First-principles data

| formula | symmetry | system | functional | remark | only stable charge [e] |
|---|---|---|---|---|---|
| zinc-blende GaAs | F-43m | S on As's site next to Zn on Ga's site | HSE06 | shallow levels aren't counted | 0 |
| diamond-cubic Ge | Fd-3m | Bi on Ge's site next to interstitial H | HSE06 | shallow levels aren't counted | 0 |